| formula | space group | system | theory | remark | result | experiment |
|---|---|---|---|---|---|---|
| LaGd3Ta12O36 | Cm | - | r²SCAN | - | heat of formation -3.30 eV/atom | - |
| LaIr₂Si | Cmcm | - | r²SCAN | metallic, and in good metals electrons carry most of the heat | B/G 2.48; P-wave velocity VP 4.66 km/s; shear-wave speed cs 2.38 km/s; Debye velocity 2.67 km/s; characteristic Debye temperature Θ 298 K; glass limit of κ_lat 0.74 W/(m·K) | - |
| Ru₂Co₃Al₅ | P4/mmm | (101) facet, 11.3 Å thick layer | GGA-PBEsol | - | theoretical bandgap energy 0.00 eV | - |
| Eu₃Re₂O₁₀ | C2/m | - | HSE | - | theoretical bandgap Eg for a single spin orientation 2.06 eV | - |
| SrYNiTe₃ | C2/m | - | r2SCAN+rVV10 | - | density of states at the Fermi energy including spin-orbit interaction 0.28 per eV per atom | - |
| NaHgRhF₆ | P3̄1c | - | r2SCAN shifted to the HSE06 gap | - | long-wavelength refractive index 1.70; optical permittivity ε_opt 2.90; index of refraction n for 589 nm light 1.75; static electronic birefringence 0.016; birefringence (λ = 589 nm) 0.014; Abbe's number 18 | - |
| Ba4HfS6 | R-3c | - | r2SCAN+rVV10 | - | S quadrupolar coupling magnitude 3.06 MHz; maximum sulfur nuclear quadrupole resonance (NQR) frequency 1.76 MHz | - |
| Pd3Pt4Cu2 | C2/m | - | r²SCAN | - | net magnetization 0.06 Bohr magnetons per atom | - |
| orthorhombic Bi2Se3 | Pnma | -0.75% uniaxial strain along [010] | HSE | - | theoretical bandgap energy 1.53 eV | unstrained Bi2Se3 (tetradymite type, R-3m): band gap = 0.28 eV |
| BaBiO(BO3) | C2/m | - | r²SCAN | - | √⟨u²⟩ per Cartesian component for Ba at 298 K 0.099 Å; √⟨u²⟩ per Cartesian component for Bi at 298 K 0.095 Å; √⟨u²⟩ per Cartesian component for B at 298 K 0.097 Å; √⟨u²⟩ per Cartesian component for O at 298 K 0.117 Å | - |
| Cu2HgSiS4 | Pmn21 | Sn substituting for Hg, 1 in 4 | BEEF-vdW | doubtful: it includes the strain energy of another functional's geometry | substitution energy -0.44 eV | - |
| KFeTiS₃ | Cmcm | - | r2SCAN shifted to the HSE06 gap | - | long-wavelength refractive index 3.52; optical permittivity ε_opt 12.4; static electronic birefringence 1.919; birefringence (λ = 589 nm) 1.341; absorption threshold for vertical transitions at α = 1 μm⁻¹ 1.26 eV | - |